Computed values

Ca(SCN)2 (space group C2/c), Ca vacancy, in equilibrium with the phases into which the crystal would decompose by r²SCAN with HSE06 band edges → formation energy with Fermi level in mid gap 0.98 eV